We ran r²SCAN+rVV10 on C₁₅H₁₀N₂S in P-1, No. 2 and found that its hole mass (at 30° from [1−11]) is 8.6 m_e, its hole mass (at 17° from [110]) is 16 m_e and its hole mass (at 18° from [10−1]) is 26 m_e.